Task: estimate the HSE06 result for CoGa2S4 [I-42m].
Answer: calculated electronic band gap 3.10 eV

Q: What does HSE06 give for intermetallic YRhPdZn [F-43m]?
A: The calculated electronic band gap is 0.00 eV.

Q: What does HSE06+D3(BJ) give for GaTe [R-3m]?
A: The calculated electronic band gap is 0.51 eV.
As measured, GaTe (layered, C2/m) has a band gap of 1.8 eV (0 K).

Task: estimate the HISS result for intermetallic La<sub>2</sub>Pt<sub>8</sub>NiPd [P6/mmm].
Answer: calculated electronic band gap 0.00 eV

Task: estimate the HSE06 with spin-orbit coupling result for LaBe2B2O6F [Pmn21].
Answer: calculated electronic band gap 7.11 eV

Task: estimate the rev-vdW-DF2 result for 4Hb-tantalum disulfide ((0001) biaxial strain, ε = +1.5%).
Answer: calculated electronic band gap 0.00 eV

Task: estimate the HSE06 result for Ge<sub>2</sub>S<sub>3</sub>Br<sub>2</sub> [P-1].
Answer: calculated electronic band gap 3.60 eV

Task: estimate the r2SCAN result for a sheet of Sn2ZnO3 [Pmmn] (1 layer).
Answer: calculated electronic band gap 3.06 eV

Q: What does an optimally tuned hybrid with spin-orbit coupling give for rock-salt BaO [Fm-3m]?
A: The calculated electronic band gap is 3.92 eV.
When it is measured, the band gap is 3.8 eV (cubic, 300 K).

Task: estimate the HSE06 result for Pb3GeS2SeTe [I4mm].
Answer: calculated electronic band gap 0.53 eV

Q: What does PBEsol give for the rubidium cerium telluride RbCeTe<sub>2</sub> [R-3m] (remark: doubtful: the gap is so narrow that the bands may be crossed or inverted)?
A: The calculated electronic band gap is 0.06 eV.

Task: estimate the r2SCAN result for the yttrium indium nitride Y<sub>2</sub>In<sub>3</sub>N<sub>5</sub> [P6<sub>3</sub>/mmc].
Answer: calculated electronic band gap 1.25 eV